{"compound": "AgGaTeS", "space_group": "Cc", "method": "r2SCAN + spin-orbit coupling", "remark": "The undoped crystal's own electrons and holes change the coefficient by 10 μV/K or more up to 10¹⁸ per cm³ at 900 K, and the second set's often at heavier doping and lower temperature too. Those values hang on the gap, and on giving electrons and holes the same relaxation time. r2SCAN usually makes a gap too narrow. HSE06 gives these bands a gap of 1.58 eV", "relaxation-time-normalized electrical conductivity of the undoped crystal at 600 K [×10¹⁸ per Ω m s]": 9.1e-05, "relaxation-time-normalized electrical conductivity of the undoped crystal at 900 K [×10¹⁸ per Ω m s]": 0.0062}
{"compound": "Ge2TeSe", "space_group": "R-3m", "method": "r2SCAN + spin-orbit coupling", "remark": "The undoped crystal's own electrons and holes change the coefficient by 10 μV/K or more up to 10¹⁸ per cm³ at 600 K and up to 10¹⁹ at 900 K, and the second set's often at heavier doping and lower temperature too. Those values hang on the gap, and on giving electrons and holes the same relaxation time. r2SCAN usually makes a gap too narrow. HSE06 gives these bands a gap of 0.44 eV", "σa/τ (undoped, 300 K) [×10¹⁸ per Ω m s]": 0.067, "σa/τ (undoped, 600 K) [×10¹⁸ per Ω m s]": 1.3, "σa/τ (undoped, 900 K) [×10¹⁸ per Ω m s]": 5.5, "intrinsic c-axis conductivity normalised by the relaxation time τ at 300 K [×10¹⁸ per Ω m s]": 0.070, "intrinsic c-axis conductivity normalised by the relaxation time τ at 600 K [×10¹⁸ per Ω m s]": 1.4, "intrinsic c-axis conductivity normalised by the relaxation time τ at 900 K [×10¹⁸ per Ω m s]": 5.4}
{"compound": "InSbTe3", "space_group": "P2_1/m", "method": "r2SCAN + spin-orbit coupling", "remark": "The undoped crystal's own electrons and holes change the coefficient by 10 μV/K or more up to 10²⁰ per cm³ at 300 K, up to 10²¹ at 600 K and up to 10²¹ at 900 K, and the second set's often at heavier doping and lower temperature too. Those values, of which some even have their sign reversed, hang on the overlap, and on giving electrons and holes the same relaxation time. r2SCAN can close a real gap. HSE06 gives these bands no gap", "σ/τ (no doping, third principal direction, T = 300 K) [×10¹⁸ per Ω m s]": 6.5, "σ/τ (no doping, third principal direction, T = 600 K) [×10¹⁸ per Ω m s]": 11, "σ/τ (no doping, third principal direction, T = 900 K) [×10¹⁸ per Ω m s]": 18}
{"compound": "Ga2TeSe4", "space_group": "I4/m", "method": "r2SCAN + spin-orbit coupling", "relaxation-time-normalized electrical conductivity of the undoped crystal at 900 K [×10¹⁸ per Ω m s]": 0.00026}
{"compound": "Ba3In2O5Se", "space_group": "P4/mmm", "method": "HSE06 + spin-orbit coupling", "relaxation-time-normalized electrical conductivity of the undoped crystal at 900 K [×10¹⁸ per Ω m s]": 0.0018}
{"compound": "ZnGeAs2", "space_group": "P-4m2", "method": "r2SCAN + spin-orbit coupling", "remark": "The undoped crystal's own electrons and holes change the coefficient by 10 μV/K or more up to 10²⁰ per cm³ at 300 K, up to 10²⁰ at 600 K and up to 10²⁰ at 900 K, and the second set's often at heavier doping and lower temperature too. Those values, of which some even have their sign reversed, hang on the overlap, and on giving electrons and holes the same relaxation time. r2SCAN can close a real gap", "σa/τ (undoped, 300 K) [×10¹⁸ per Ω m s]": 10, "σa/τ (undoped, 600 K) [×10¹⁸ per Ω m s]": 13, "σa/τ (undoped, 900 K) [×10¹⁸ per Ω m s]": 17, "intrinsic c-axis conductivity normalised by the relaxation time τ at 300 K [×10¹⁸ per Ω m s]": 7.7, "intrinsic c-axis conductivity normalised by the relaxation time τ at 600 K [×10¹⁸ per Ω m s]": 9.8, "intrinsic c-axis conductivity normalised by the relaxation time τ at 900 K [×10¹⁸ per Ω m s]": 13}
{"compound": "CeTi2O6", "space_group": "C2/c", "method": "r2SCAN + spin-orbit coupling", "intrinsic conductivity per unit relaxation time (σ/τ) along the best-conducting principal axis at T = 900 K [×10¹⁸ per Ω m s]": 0.00060, "σ/τ (no doping, second principal direction, T = 900 K) [×10¹⁸ per Ω m s]": 0.00035, "σ/τ (no doping, third principal direction, T = 900 K) [×10¹⁸ per Ω m s]": 0.00029}
{"compound": "BaMg5Sb4", "space_group": "P-3m1", "method": "HSE06 + spin-orbit coupling", "σa/τ (undoped, 600 K) [×10¹⁸ per Ω m s]": 0.010, "σa/τ (undoped, 900 K) [×10¹⁸ per Ω m s]": 0.17, "intrinsic c-axis conductivity normalised by the relaxation time τ at 600 K [×10¹⁸ per Ω m s]": 0.011, "intrinsic c-axis conductivity normalised by the relaxation time τ at 900 K [×10¹⁸ per Ω m s]": 0.13}